DFT results

GeTiO4 (P-421m) | PET-OMat-S (machine-learned potential) | conventional cell volume 122.9 Å³ | number of formula units Z 2
V8Te3Se (I4mm) | r2SCAN+D3(BJ) | conventional cell volume 419.4 Å³ | number of formula units Z 2
monoclinic Ga₃NPAs (Cm, No. 8) | PET-MAD-S 1.6 (machine-learned potential) | conventional cell volume (Z = 4) 421.6 Å³
hexagonal ordered Zr₀.₇₅Hf₀.₂₅Sb₀.₅As₀.₅ (P6̄m2, No. 187) | PBEsol | conventional cell volume 345.2 Å³ | number of atoms in the cell 16